Simulation summary

AlB2N3 in P3m1, at a pressure of 4.5 GPa; r²SCAN0; calculated E_gap 5.51 eV